DFT results

| Formula | Space group | Method | Remark | Result | observed |
|---|---|---|---|---|---|
| Na3AgO2 | Ibam, orthorhombic | hybrid DFT (HSE06) | - | theoretical Eg (direct) 2.48 eV; theoretical Eg (with SOC) 2.27 eV | - |
| Ag3(NO3)2(N3) | Cmc21 | DFT (r2SCAN) | - | theoretical Eg (direct) 2.47 eV | - |
| ZrCl3 | C2/m, monoclinic | hybrid DFT (HSE06) | - | theoretical Eg (direct) 1.47 eV; theoretical Eg (with SOC) 1.27 eV | - |
| Na2ErYS4 | P2/m, monoclinic | DFT (r2SCAN) | 4f levels left out | theoretical Eg (direct) 2.70 eV | - |
| Ge(BF4)2 | C2 | hybrid DFT (HSE06) | - | theoretical Eg (direct) 7.34 eV; theoretical Eg (with SOC) 7.28 eV | - |
| LiGaBr3 | P2_1/m, monoclinic | hybrid DFT (HSE06) | - | theoretical Eg (direct) 4.22 eV; theoretical Eg (with SOC) 4.17 eV | - |
| SrIn2O4 | Fd-3m, cubic | DFT (r2SCAN) | - | theoretical Eg (direct) 2.41 eV | SrIn2O4 (tunnel structure, Pnma): band gap 3.6 eV |
| Na3Sr2SbO6 | C2/m, monoclinic | hybrid DFT (HSE06) | - | theoretical Eg (direct) 4.03 eV; theoretical Eg (with SOC) 4.02 eV; theoretical lowest direct energy gap with spin–orbit effects 4.04 eV | - |
| La6RhO12 | R-3 | DFT (r2SCAN) | - | theoretical Eg (direct) 0.74 eV | - |
| SrMg3SiN4 | I41/a | RPBE | - | theoretical Eg (direct) 2.62 eV | - |
| TlHg3O2F3 | P6_3mc, hexagonal | r2SCAN+rVV10 | - | theoretical Eg (direct) 0.66 eV | - |
| Cs2CuBr2Cl2 | Cmce, orthorhombic | r2SCAN+rVV10 | - | theoretical Eg (direct) 1.54 eV | - |
| Dy3NTe3 | P21/c | hybrid DFT (HSE06) | 4f levels left out | theoretical Eg (direct) 1.75 eV; theoretical Eg (with SOC) 1.54 eV; theoretical lowest direct energy gap with spin–orbit effects 1.57 eV | - |
| Al2TiI6Br2 | C2/m, monoclinic | hybrid DFT (HSE06) | - | theoretical Eg (direct) 2.99 eV; theoretical Eg (with SOC) 2.98 eV | - |
| NbV3O8 | Cmmm | hybrid DFT (HSE06) | - | theoretical Eg (direct) 1.59 eV; crystallographic density Dx 5.02 g/cc; E_compound − E_competing phases 36 meV/atom | - |
| KYGeS3 | P21/m | hybrid DFT (HSE06) | - | theoretical Eg (direct) 1.84 eV; theoretical Eg (with SOC) 1.72 eV | - |
| Zn2WO4 | C2/c | hybrid DFT (HSE06) | - | theoretical Eg (direct) 1.91 eV; theoretical Eg (with SOC) 1.82 eV | - |
| Bi2GeSe4 | R3m | r2SCAN+rVV10 | - | theoretical Eg (direct) 0.39 eV; theoretical Eg (with SOC) 0.00 eV | - |
| CsZrBS4 | P21/m | hybrid DFT (HSE06) | - | theoretical Eg (direct) 2.15 eV; theoretical Eg (with SOC) 2.04 eV | - |
| KCaBO3 | P6_3/mmc, hexagonal | hybrid DFT (HSE06) | - | theoretical Eg (direct) 5.20 eV; theoretical Eg (with SOC) 5.20 eV | - |
| La2MnGaO6 | P2_1/c, monoclinic | hybrid DFT (HSE06) | - | theoretical Eg (direct) 2.96 eV | - |
| CaYbAg2Bi2 | P3m1 | hybrid DFT (HSE06) | - | theoretical Eg (direct) 0.11 eV; theoretical Eg (with SOC) 0.00 eV | - |
| Mg2CdZnSe4 | I-42m, tetragonal | GW (G0W0 from r2SCAN) | - | theoretical Eg (direct) 3.30 eV; quasiparticle weight at the valence band maximum 0.78; quasi-particle pole strength at the conduction band bottom 0.81; theoretical Eg (with SOC) 3.18 eV; theoretical lowest direct energy gap with spin–orbit effects 3.18 eV | - |
| K2ScPuO4 | P2/m, monoclinic | hybrid DFT (HSE06) | - | theoretical Eg (direct) 2.37 eV | - |